Simulation summary

Compound, Symmetry, Theory, Result
AlIn3N3P, P3m1, PET-OMat-S (machine-learned potential), conventional cell volume (8 atoms) 134.2 Å³
RuMnSi, Pnma, r2SCAN meta-GGA, conventional cell volume 168.1 Å³; number of formula units Z 4; volume per atom 14.01 Å³